Simulation summary

- orthorhombic TiTa (Cmmm): PET-OMAD-S (machine-learned potential) unit cell volume (4 atoms) 67.94 Å³, volume per atom 16.98 Å³
- triclinic Pr2SiO4(CN2) (P-1): DFT (r2SCAN) unit cell volume (20 atoms) 273.0 Å³, volume per atom 13.65 Å³
- trigonal HfTi2C3 (P-3m1): DFT (PBEsol) unit cell volume (Z = 2) 153.3 Å³
- MnNiCu5 (Cm): PET-OMat-S (machine-learned potential) (remark: not the ground state) unit cell volume 166.5 Å³, number of atoms in the cell 14, volume per atom 11.90 Å³
- monoclinic CuAlTeSe (Cc): r2SCAN+rVV10 unit cell volume 385.1 Å³, number of formula units Z 4
- rhombohedral Y2CF (R-3m): DFT (r2SCAN) unit cell volume (hexagonal axes, Z = 3) 193.9 Å³
- BAl6P6As (R3m): revPBE0 unit cell volume (hexagonal axes, 42 atoms) 831.7 Å³
- orthorhombic YScCu2Si2 (Imm2): BEEF-vdW unit cell volume (Z = 4) 419.5 Å³
- monoclinic MnAsTe3 (C2/m): rev-vdW-DF2 unit cell volume 545.1 Å³, number of atoms in the cell 20
- tetragonal Al5GaSn (P4/mmm): DFT (PBEsol) unit cell volume 132.8 Å³, number of formula units Z 1
- MoSi2-type Hf2Cu: BEEF-vdW unit cell volume 113.7 Å³, number of atoms in the cell 6
- rhombohedral CaZr4O8 (R-3m): DFT (PBEsol) unit cell volume (hexagonal axes) 590.3 Å³, number of atoms in the cell 39, volume per atom 15.14 Å³
- tetragonal Mg2TeSe (I-42d): r2SCAN+rVV10 unit cell volume 471.7 Å³, number of formula units Z 4
- cubic Sr2ZrSnO6 (Fm-3m): DFT (PBEsol) unit cell volume 550.0 Å³, number of formula units Z 4, volume per atom 13.75 Å³
- cubic ordered HgS0.25Te0.75 (P-43m): DFT (r2SCAN) unit cell volume (8 atoms) 264.8 Å³
- cubic Rb2AlBO4 (F-43m): DFT (r2SCAN) unit cell volume 416.3 Å³, number of atoms in the cell 32, volume per atom 13.01 Å³
- cubic boron arsenide (F-43m): vdW-DF3-opt2 unit cell volume 109.8 Å³, number of formula units Z 4
- CdSn4Te5 (I4/mmm): hybrid DFT (HSE06) unit cell volume 626.2 Å³, number of atoms in the cell 20
- monoclinic TaWB2 (C2): hybrid DFT (HSE06) unit cell volume (Z = 2) 85.60 Å³, volume per atom 10.70 Å³
- trigonal Hf3NbAl2 (P-3m1): PET-MAD-S 1.6 (machine-learned potential) unit cell volume 114.2 Å³, number of atoms in the cell 6
- monoclinic LiBi3O8 (C2/m): DFT (PBEsol) unit cell volume (24 atoms) 330.2 Å³
- trigonal HfSi5Ge6 (P3m1): DFT (PBE) unit cell volume (Z = 1) 278.2 Å³
- tetragonal ZnCu2 (I4/mmm): vdW-DF-C09 (remark: doubtful: it relaxed to a cell whose proportions differ from the given one's by over 8%) unit cell volume 71.63 Å³, number of atoms in the cell 6
- hexagonal lead telluride (P6_3/mmc): DFT (PBEsol) unit cell volume 135.8 Å³, number of formula units Z 2
- monoclinic In2GaAlO6 (Cm): DFT (PBE) unit cell volume 244.0 Å³, number of formula units Z 2, volume per atom 12.20 Å³
- rhombohedral AlNi (R-3m): TM unit cell volume (hexagonal axes) 72.65 Å³, number of atoms in the cell 6
- hexagonal CaScSiH (P-6m2): DFT (PBEsol) unit cell volume (4 atoms) 74.11 Å³, volume per atom 18.53 Å³
- hexagonal DyHS (P-6m2): r2SCAN+rVV10 unit cell volume 44.55 Å³, number of formula units Z 1
- trigonal CMn2 (P-3m1): DFT (r2SCAN) unit cell volume 31.22 Å³, number of atoms in the cell 3
- monoclinic Mg8IrAu2 (C2/m): DFT (r2SCAN) unit cell volume 416.2 Å³, number of formula units Z 2
- Ba3InBi3 (P63/m): r2SCAN+rVV10 unit cell volume (Z = 2) 653.5 Å³
- Ge4SSe2Te (R3m): PET-MAD-S 1.6 (machine-learned potential) unit cell volume (hexagonal axes, 24 atoms) 579.1 Å³